- Co3 Ga1 (space group I4/mmm, tetragonal): PBEsol magnetic moment 1.01 μB per atom